[PBEsol] InAuPtSn in P3m1: lowest ω_opt(Γ) (< 0 if imaginary) = 72.57 1/cm, phonon-induced electrical resistivity parallel to the basal plane at room temperature = 7.992 uOhm cm, e-ph resistivity at room temperature (I ∥ c) = 22.96 uOhm cm, λep = 0.462, mean free path le of conduction electrons at room temperature = 10.67 nm
[PBEsol] Pt2Si in I4/mmm, +2.25% shear strain between [100] and [001]: lowest ω_opt(Γ) (< 0 if imaginary) = 137.3 1/cm, λep = 0.264, mean free path le of conduction electrons at room temperature = 35.97 nm
[PET-MAD-S 1.6 (machine-learned potential)] N₂SiTi in R3̄m: lowest ω_opt(Γ) (< 0 if imaginary) = 258.0 1/cm
[PBEsol] AsB₂N in P4̄m2, under 9 GPa: lowest ω_opt(Γ) (< 0 if imaginary) = 300.6 1/cm
[EAM (force field)] Al₅CuTaW in P4/mmm: lowest ω_opt(Γ) (< 0 if imaginary) = 69.14 1/cm
[MACE-MPA-0 (machine-learned potential)] delafossite AgO₂Rh in R3̄m: lowest ω_opt(Γ) (< 0 if imaginary) = 86.10 1/cm
[PBEsol] beta-cristobalite silica in I4̄2d, uniaxial strain ∥ [001]: +2%: lowest ω_opt(Γ) (< 0 if imaginary) = 127.6 1/cm
[r2SCAN] alpha-titanium in P6₃/mmc, (0001) in-plane biaxial strain of -3.6%, no out-of-plane cell relaxation: lowest ω_opt(Γ) (< 0 if imaginary) = 137.9 1/cm, phonon-induced electrical resistivity parallel to the basal plane at room temperature = 41.47 uOhm cm, e-ph resistivity at room temperature (I ∥ c) = 36.46 uOhm cm, mean free path le of conduction electrons at room temperature = 3.354 nm; vs measured: unstrained Ti (hexagonal, P63/mmc): resistivity = 48 μΩ cm (single crystal, along c, 298 K); unstrained Ti (α, hexagonal close-packed, P63/mmc): resistivity = 45.35 μΩ cm (single crystal, in the basal plane, 298 K)
[PBEsol] As₂BGa in R3m, uniaxial strain ∥ [0001]: +3%: lowest ω_opt(Γ) (< 0 if imaginary) = 83.03 1/cm
[PW91] ordered Sc₀.₂₅Ga₀.₂₅Al₀.₅N in P4̄2m, (001) in-plane biaxial strain of +3.6%, no out-of-plane cell relaxation: lowest ω_opt(Γ) (< 0 if imaginary) = 199.3 1/cm
[PET-OMAD-S (machine-learned potential)] TiW₂ in I4/mmm: lowest ω_opt(Γ) (< 0 if imaginary) = 163.5 1/cm
[PBE] ordered Cd₀.₅Zn₀.₅Te in R3m: lowest ω_opt(Γ) (< 0 if imaginary) = 34.68 1/cm
[PBEsol] Ag₂AuSn in P3̄m1: lowest ω_opt(Γ) (< 0 if imaginary) = 42.23 1/cm, phonon-induced electrical resistivity parallel to the basal plane at room temperature = 7.845 uOhm cm, e-ph resistivity at room temperature (I ∥ c) = 10.11 uOhm cm, λep = 0.511, mean free path le of conduction electrons at room temperature = 11.01 nm
[PBEsol] BaCu₂Se₂ in I4/mmm, -1% (001) biaxial strain: lowest ω_opt(Γ) (< 0 if imaginary) = 60.58 1/cm
[PET-MAD-S 1.6 (machine-learned potential)] AlN₃ScY in P3m1: lowest ω_opt(Γ) (< 0 if imaginary) = 151.7 1/cm, isotropic average of the lattice thermal conductivity tensor at room temperature = 5.929 W m-1 K-1, phonon thermal conductivity κph in the plane normal to c at room temperature = 5.643 W m-1 K-1, κph ∥ c at room temperature = 6.501 W m-1 K-1, κl,avg (300 K, no isotope scattering) = 5.930 W m-1 K-1
[PET-OMAD-S (machine-learned potential)] ordered In₀.₅Sc₀.₅N in P4̄m2: lowest ω_opt(Γ) (< 0 if imaginary) = 154.8 1/cm, isotropic average of the lattice thermal conductivity tensor at room temperature = 56.05 W m-1 K-1, phonon thermal conductivity κph in the plane normal to c at room temperature = 65.70 W m-1 K-1, κph ∥ c at room temperature = 36.77 W m-1 K-1, κl,avg (300 K, no isotope scattering) = 56.34 W m-1 K-1